DFT results

Within DFT (r2SCAN), CaGeP$_{2}$O$_{8}$ (C2/c) is found to have a ΔH$_{f}$ of -2.5 eV per atom.

Within DFT (r2SCAN), Ga$_{4}$Pd$_{3}$La$_{2}$Si (P$\bar{4}$m2) is found to have a ΔH$_{f}$ of -0.8 eV per atom.

Within DFT-LDA, In$_{2}$BeSiN$_{4}$ (I$\bar{4}$2m) is found to have a ΔH$_{f}$ of -0.7 eV per atom.

In$_{2}$Ni$_{5}$ (Cccm) was studied in PET-OMat-S (machine-learned potential), where its ΔH$_{f}$ equals -0.1 eV per atom.

Within r2SCAN+rVV10, a random alloy of AgIn0.125Ga0.875Se2 (I-42d) is found to have a ΔH$_{f}$ of -0.5 eV per atom.

ScDySb (P4/nmm) was studied in DFT (r2SCAN), where its ΔH$_{f}$ equals -1.0 eV per atom.

Pd$_{2}$TaSe$_{4}$ (C2/m) was studied in r2SCAN+rVV10, where its ΔH$_{f}$ equals -0.6 eV per atom.

NbTa$_{2}$CN$_{2}$ (Imm2) was studied in DFT-LDA (remark: doubtful: it includes the strain energy of another functional's geometry), where its ΔH$_{f}$ equals -1.1 eV per atom.

TiMoCAs (P-6m2) was studied in hybrid DFT (HSE06), where its ΔH$_{f}$ equals -0.7 eV per atom.

Within DFT (r2SCAN), In$_{7}$Pd$_{2}$Ca (I4/mmm) is found to have a ΔH$_{f}$ of -0.5 eV per atom.

Within DFT (r2SCAN), Cu3AgBi2O6 (P21/c) is found to have a ΔH$_{f}$ of -0.8 eV per atom.

Within DFT (r2SCAN), Ca3Nd2UN6 (C2/m) is found to have a ΔH$_{f}$ of -1.5 eV per atom.

Within DFT (r2SCAN), Cu2Ag2Au3 (Cmmm) is found to have a ΔH$_{f}$ of 0.0 eV per atom.

Within DFT (r2SCAN), KAuO2 (Cmcm) is found to have a ΔH$_{f}$ of -0.9 eV per atom.

SnInAg$_{10}$ (C2/m) was studied in DFT (PBEsol), where its ΔH$_{f}$ equals 0.0 eV per atom.

In4SeS (Amm2) was studied in DFT (PBEsol), where its ΔH$_{f}$ equals -0.3 eV per atom.

Within DFT (PBEsol), Pt$_{3}$RuNb$_{2}$ (R$\bar{3}$m) is found to have a ΔH$_{f}$ of -0.2 eV per atom.

Ag$_{3}$Br$_{2}$Cl$_{3}$ (Cm) was studied in PET-OMat-S (machine-learned potential), where its ΔH$_{f}$ equals -0.5 eV per atom.

Within DFT (PBEsol), cubic lanthanum aluminate (Pm$\bar{3}$m) is found to have a ΔH$_{f}$ of -3.4 eV per atom. In the lab, La2Al2O6 (R-3c) shows a formation enthalpy of -3588 kJ/mol (298 K).

Ni$_{2}$Zr$_{2}$Y (I4/mmm) was studied in optB86b-vdW (remark: doubtful: it includes the strain energy of another functional's geometry), where its ΔH$_{f}$ equals -0.3 eV per atom.

Co$_{2}$Ag$_{3}$Cl$_{8}$ (C2/m) was studied in r2SCAN+U, where its ΔH$_{f}$ equals -0.8 eV per atom.

Within rev-vdW-DF2, As$_{2}$S$_{3}$O$_{2}$ (C2/c) is found to have a ΔH$_{f}$ of -0.3 eV per atom.

InCo$_{2}$La$_{8}$ (C2/m) was studied in DFT (r2SCAN), where its ΔH$_{f}$ equals -0.1 eV per atom.

Within r2SCAN+SOC, CuIrMg$_{4}$ (I422) is found to have a ΔH$_{f}$ of -0.3 eV per atom.

Within r2SCAN+rVV10, CsH$_{2}$ICl$_{8}$ (P$\bar{1}$) is found to have a ΔH$_{f}$ of -0.8 eV per atom.

PbPd$_{5}$ (R32) was studied in optB88-vdW, where its ΔH$_{f}$ equals -0.2 eV per atom.

Within r2SCAN+rVV10, CsP (P212121) is found to have a ΔH$_{f}$ of -0.6 eV per atom.

Within DFT (PBEsol), NaBaBiWO6 (F-43m) is found to have a ΔH$_{f}$ of -2.1 eV per atom.

BeLi$_{4}$O$_{3}$ (Cc) was studied in DFT (r2SCAN), where its ΔH$_{f}$ equals -2.2 eV per atom.

Au2ZrOSe4 (P1) was studied in r2SCAN+rVV10, where its ΔH$_{f}$ equals -1.0 eV per atom.

CaCrOTe (Pmn21) was studied in DFT (PBEsol), where its ΔH$_{f}$ equals -1.4 eV per atom.

Within DFT (r2SCAN), In$_{4}$RuLa (Pmma) is found to have a ΔH$_{f}$ of -0.5 eV per atom.